First-principles data

Calculations on SnTa6Sb (Pm-3) with DFT-PBEsol (remark: doubtful: the cell and its end members may not have kept one structure) yield a mixing energy relative to Ta3Sb and Ta3Sn in the Pm-3n structure of -4.452 meV per atom.